First-principles data

r2SCAN+U run on Cs₂CuVO₅ (P2₁/m) finished: incompressibility = 26 GPa